Computed values

## HfNi₂Si₂ (I4/mmm)
PET-OMat-S (machine-learned potential) results
cell volume (Z = 2): 135.3 Å³

## RaMn₂N₂ (P3̄m1)
DFT (r2SCAN) results
cell volume (5 atoms): 77.80 Å³